Simulation summary

At the the study of a defect (r2SCAN, along one configuration coordinate) level, In-site Au in ordered In0.5Al0.5P in P-4m2 shows a defect luminescence FWHM at 300 K of 0.21 eV and a Huang–Rhys parameter S of the defect center of 3.8.